Compound  Space group  Theory  Result
Nb₂WSe₄S₂  R3m  r2SCAN+rVV10  rigidity modulus 29.5 GPa; elastic modulus 74.1 GPa; ν 0.26; calculated density 6.64 g/cm^3; bulk modulus B 38.9 GPa; universal anisotropy index A^U 5.3
Ba2MgP2  Ibam  r2SCAN+rVV10  rigidity modulus 19.8 GPa; elastic modulus 51.8 GPa; ν 0.31; calculated density 4.04 g/cm^3; bulk modulus B 45.1 GPa; universal anisotropy index A^U 0.46
CoIrSn₄  P4/mmm  r²SCAN  rigidity modulus 41.0 GPa; elastic modulus 110 GPa; ν 0.34; calculated density 9.83 g/cm^3; bulk modulus B 117 GPa; universal anisotropy index A^U 0.09
HfSn₂O₆  Pmma  r²SCAN  rigidity modulus 101 GPa; elastic modulus 262 GPa
CsEuZnSe₃  Cmcm  r2SCAN+rVV10  rigidity modulus 15.0 GPa; elastic modulus 37.5 GPa; ν 0.25; calculated density 5.28 g/cm^3; bulk modulus B 24.1 GPa; universal anisotropy index A^U 1.3
Ba₄Co₆F₁₉  C2  r2SCAN+U  rigidity modulus 28.7 GPa; elastic modulus 75.1 GPa; ν 0.31; calculated density 5.00 g/cm^3; bulk modulus B 65.2 GPa; universal anisotropy index A^U 0.06
NiAs₂O₄  P4₂/mbc  r2SCAN+U  rigidity modulus 31 GPa; elastic modulus 81 GPa
Y₂MgPd₉  P4/mmm  r²SCAN  rigidity modulus 47.1 GPa; elastic modulus 127 GPa; ν 0.35; calculated density 9.70 g/cm^3; bulk modulus B 138 GPa; universal anisotropy index A^U 1.3
Zr₂Ni₂Sn  P4/mbm  r²SCAN  rigidity modulus 67.1 GPa; elastic modulus 174 GPa; ν 0.30; calculated density 8.14 g/cm^3; bulk modulus B 146 GPa; universal anisotropy index A^U 0.11
Sc₄SeS₃  Cmmm  r²SCAN  rigidity modulus 55.0 GPa; elastic modulus 140 GPa; ν 0.27; calculated density 4.01 g/cm^3; bulk modulus B 100 GPa; universal anisotropy index A^U 1.3
NiPtSbO₆  P4₂nm  r2SCAN+U  rigidity modulus 90.3 GPa; elastic modulus 237 GPa; ν 0.31; calculated density 7.98 g/cm^3; bulk modulus B 208 GPa; universal anisotropy index A^U 2.0
Cu₂Mn₃TiS₈  R3̄m  r²SCAN  rigidity modulus 33.7 GPa; elastic modulus 89.7 GPa; ν 0.33; calculated density 4.03 g/cm^3; bulk modulus B 87.6 GPa; universal anisotropy index A^U 0.71
CsGd₂AgS₄  Cmcm  r2SCAN+rVV10  rigidity modulus 29 GPa; elastic modulus 73 GPa
YTaCo₂Sb₂  Pmn2₁  r²SCAN  rigidity modulus 75.4 GPa; elastic modulus 189 GPa; ν 0.25; calculated density 9.20 g/cm^3; bulk modulus B 126 GPa; universal anisotropy index A^U 0.30
Ni₅Ga₃Sn₂  Cmcm  r²SCAN  rigidity modulus 69.4 GPa; elastic modulus 180 GPa; ν 0.30; calculated density 8.72 g/cm^3; bulk modulus B 145 GPa; universal anisotropy index A^U 0.06
Mg₄TiRh₅  P4/mmm  r²SCAN  rigidity modulus 71.2 GPa; elastic modulus 183 GPa; ν 0.28; calculated density 7.44 g/cm^3; bulk modulus B 141 GPa; universal anisotropy index A^U 0.08
MgAl₄VO₈  R3m  r2SCAN+U  rigidity modulus 104 GPa; elastic modulus 266 GPa; ν 0.28; calculated density 3.85 g/cm^3; bulk modulus B 201 GPa; universal anisotropy index A^U 0.51
Lu4Zr3O12  P1  r²SCAN  rigidity modulus 81.5 GPa; elastic modulus 213 GPa; ν 0.31; calculated density 8.06 g/cm^3; bulk modulus B 185 GPa; universal anisotropy index A^U 0.37
Ti₃GeO₈  C222  r²SCAN  rigidity modulus 68.6 GPa; elastic modulus 185 GPa; ν 0.35; calculated density 4.26 g/cm^3; bulk modulus B 196 GPa; universal anisotropy index A^U 0.43
SrNiRh₂Ga₄  R3̄m  r²SCAN  rigidity modulus 40.4 GPa; elastic modulus 105 GPa; ν 0.31; calculated density 7.51 g/cm^3; bulk modulus B 86.6 GPa; universal anisotropy index A^U 2.0
ZnIn₂S₄ (zinc indium sulfide)  R3m  r2SCAN+rVV10  rigidity modulus 21 GPa; elastic modulus 55 GPa
Co₂Al₄O₉  P3̄  r²SCAN  rigidity modulus 166 GPa; elastic modulus 411 GPa
Ba₃Au₄  Immm  r²SCAN  rigidity modulus 15.8 GPa; elastic modulus 41.5 GPa; ν 0.32; calculated density 8.93 g/cm^3; bulk modulus B 37.5 GPa; universal anisotropy index A^U 0.26
Ta₅NbRu₆  Immm  r²SCAN  rigidity modulus 94.4 GPa; elastic modulus 253 GPa; ν 0.34; calculated density 14.1 g/cm^3; bulk modulus B 265 GPa; universal anisotropy index A^U 0.15
HfVAl6  P4/mmm  r²SCAN  rigidity modulus 104 GPa; elastic modulus 243 GPa; ν 0.17; calculated density 5.16 g/cm^3; bulk modulus B 121 GPa; universal anisotropy index A^U 0.30
Cu3TaTe4  P-43m  r²SCAN  rigidity modulus 23 GPa; elastic modulus 57 GPa
NdCo2As2  I4/mmm  r²SCAN  rigidity modulus 69.3 GPa; elastic modulus 173 GPa; ν 0.25; calculated density 8.29 g/cm^3; bulk modulus B 114 GPa; universal anisotropy index A^U 0.59
C₆H₈FeN₈O₂S₂  C2/c  r2SCAN+rVV10  rigidity modulus 9.3 GPa; elastic modulus 24.5 GPa; ν 0.32; calculated density 1.90 g/cm^3; bulk modulus B 21.7 GPa; universal anisotropy index A^U 2.0
EuPdH3  Pm-3m  r²SCAN  rigidity modulus 40.4 GPa; elastic modulus 106 GPa; ν 0.31; calculated density 7.98 g/cm^3; bulk modulus B 95.4 GPa; universal anisotropy index A^U 0.01
Ca₂LaNi₂Pt₇  R3̄m  r²SCAN  rigidity modulus 65.6 GPa; elastic modulus 173 GPa; ν 0.32; calculated density 13.3 g/cm^3; bulk modulus B 158 GPa; universal anisotropy index A^U 0.37
GeSb₄Se₇  P3̄m1  r2SCAN+rVV10  rigidity modulus 24.2 GPa; elastic modulus 59.8 GPa; ν 0.24; calculated density 5.85 g/cm^3; bulk modulus B 34.6 GPa; universal anisotropy index A^U 1.4
C8H5Mn2NO8  P-1  r2SCAN+rVV10  rigidity modulus 14.4 GPa; elastic modulus 38.0 GPa; ν 0.32; calculated density 2.44 g/cm^3; bulk modulus B 31.3 GPa; universal anisotropy index A^U 3.0